Simulation summary

Within r2SCAN+rVV10, Na2NbI6 (R-3) is found to have an average Bader charge of Na of 0.86 e, an average Bader charge of Nb of 1.68 e and an average Bader charge of I of -0.57 e. Within r2SCAN+rVV10, Ba6IrN (C2/m, no. 12) is found to have an average Bader charge of Ba of 0.64 e, an average Bader charge of Ir of -2.02 e and an average Bader charge of N of -1.83 e. Fe2CrTi3(PO4)6 (P1) was studied in r2SCAN+U, where its average Bader charge of Fe equals 1.57 e, its average Bader charge of Cr equals 2.02 e, its average Bader charge of Ti equals 2.38 e, its average Bader charge of P equals 3.91 e and its average Bader charge of O equals -1.49 e. Sc4RhCu2Ag (R-3m, no. 166) was studied in DFT (r2SCAN), where its average Bader charge of Sc equals 1.53 e, its average Bader charge of Rh equals -2.14 e, its average Bader charge of Cu equals -1.23 e and its average Bader charge of Ag equals -1.52 e. La6Al2SiS14 (P3, no. 143) was studied in DFT (r2SCAN), where its average Bader charge of La equals 1.96 e, its average Bader charge of Al equals 2.34 e, its average Bader charge of Si equals 2.72 e and its average Bader charge of S equals -1.37 e. Within DFT (r2SCAN), BaPd2GaSb (P4/nmm, no. 129) is found to have an average Bader charge of Ba of 1.27 e, an average Bader charge of Pd of -0.69 e, an average Bader charge of Ga of 0.26 e and an average Bader charge of Sb of -0.15 e. Within DFT (r2SCAN), orthorhombic calcium metatantalate is found to have an average Bader charge of Ca of 1.65 e, an average Bader charge of Ta of 3.04 e and an average Bader charge of O of -1.29 e. La2Pd3AgGa4 (P-4m2, no. 115) was studied in DFT (r2SCAN), where its average Bader charge of La equals 1.60 e, its average Bader charge of Pd equals -1.00 e, its average Bader charge of Ag equals -0.53 e and its average Bader charge of Ga equals 0.09 e. Within r2SCAN+rVV10, (BBrCl2)(BBr3) (Pm, no. 6) is found to have an average Bader charge of B of 1.86 e, an average Bader charge of Br of -0.57 e and an average Bader charge of Cl of -0.71 e. Within DFT (r2SCAN), BaZnGe (P-6m2, no. 187) is found to have an average Bader charge of Ba of 1.26 e, an average Bader charge of Zn of -0.11 e and an average Bader charge of Ge of -1.14 e. NaCd2MoF8 (Cmmm, no. 65) was studied in r2SCAN+U, where its average Bader charge of Na equals 0.91 e, its average Bader charge of Cd equals 1.53 e, its average Bader charge of Mo equals 2.18 e and its average Bader charge of F equals -0.77 e. Within DFT (r2SCAN), Dy3Tl5 (Cmcm, no. 63) is found to have an average Bader charge of Dy of 1.47 e and an average Bader charge of Tl of -0.88 e. Within DFT (r2SCAN), HfNiZn5 (P4/mmm, no. 123) is found to have an average Bader charge of Hf of 1.41 e, an average Bader charge of Ni of -0.56 e and an average Bader charge of Zn of -0.17 e. CaAuIn3 (P21/m, no. 11) was studied in DFT (r2SCAN), where its average Bader charge of Ca equals 1.43 e, its average Bader charge of Au equals -1.26 e and its average Bader charge of In equals -0.05 e. Within DFT (r2SCAN), RhPd3In4 (P4/mmm, no. 123) is found to have an average Bader charge of Rh of -0.70 e, an average Bader charge of Pd of -0.61 e and an average Bader charge of In of 0.64 e. Within DFT (r2SCAN), Cs2PdF4 (P4/mmm, no. 123) is found to have an average Bader charge of Cs of 0.92 e, an average Bader charge of Pd of 1.03 e and an average Bader charge of F of -0.72 e.